crystal	space group	theory	result
rhombohedral La₂PtP	R3̄m, no. 166	r2SCAN+rVV10	plasma frequency 3.49 eV; RMS Fermi velocity 4.16 ×10⁵ m/s; electrical resistivity times electron MFP 17.9 ×10⁻¹⁶ Ω m²; minimum plasma frequency 3.14 eV; largest principal plasma frequency 4.10 eV; product of resistivity and electron mean free path along the most favourable axis 13.6 ×10⁻¹⁶ Ω m²
monoclinic RbPdTe	C2/m, no. 12	r2SCAN+rVV10	N(E_F) including spin-orbit coupling 0.33 per eV per atom
BaAg2GaF8	P-1	r²SCAN	elastic shear modulus 13.4 GPa; Young modulus 36.5 GPa; Poisson coefficient 0.36; calculated density 5.30 g/cm^3; bulk modulus of elasticity 38.5 GPa; universal anisotropy index A^U 6.8
AgScTe2O8	Cmmm	r²SCAN	interband absorption edge 0.79 eV; solar-weighted absorptance of an optically thick sample 82 %; T_vis of a 10 nm film 80 %; hyperbolic bandwidth 0.00 eV; ⟨ε_2^inter⟩ (800–2500 nm) 2.1
orthorhombic AcRh₂Al₅	Immm, no. 71	r²SCAN	absorptive part of the interband relative permittivity at 3 eV 11; absorptive part of the interband relative permittivity at 5 eV 8.1
monoclinic Sr₃VO₄	P2/c, no. 13	PET-OMat-S (machine-learned potential)	lowest ω_opt(Γ) (< 0 if imaginary) 90.86 cm^-1
Ru(0001) deposited on SrF₂(111)	-	r2SCAN+rVV10 with HSE06 band edges	n-type SBH 3.61 eV
Y12Al7As	I4/mcm	r²SCAN	average volume per atom 26.1 Å^3/atom
tetragonal Y₂ScAu₂	P4/mbm, no. 127	r²SCAN	principal EFG component V_zz at the Y site 3.39 ×10²¹ V/m²; EFG asymmetry parameter η at the Y site 0.93; principal EFG component V_zz at the Sc site 2.24 ×10²¹ V/m²; EFG asymmetry parameter η at the Sc site 0.00; magnitude of e²qQ/h at the Sc site 11.9 MHz; max. NQR freq. (Sc) 2.55 MHz
tetragonal BaNi₂Al₂	P4/nmm, no. 129	r²SCAN	electronic DOS at the Fermi energy 0.57 per eV per atom
orthorhombic BaMg₂S₃	Immm, no. 71	r²SCAN	average volume per atom 23.1 Å^3/atom
Sc4Ni3Pt	R-3m	r²SCAN	ε_1 at 633 nm -1.7; ε_2 at 633 nm 7.2